Calculated properties

orthorhombic tin selenide in No. 62, wavelength: 580, thickness: 500, diameter: 5, bias: 0, gap: HSE06, bands: semilocal; AMSET (on r2SCAN's bands); mobility of electrons in the photodiode: 155.4 cm²/(V s); mobility of holes in the photodiode: 64.2 cm²/(V s)
CaIn2O4 in Fd-3m; AMSET (on r2SCAN's bands); mobility of electrons in the photodiode: 192.1 cm²/(V s); mobility of holes in the photodiode: 7.3 cm²/(V s)
InSbSe in No. 62, wavelength: 980, thickness: 1000, diameter: 20, bias: 1, gap: HSE06, bands: hse06; AMSET (on HSE06's bands); mobility of electrons in the photodiode: 571.6 cm²/(V s); mobility of holes in the photodiode: 80.6 cm²/(V s)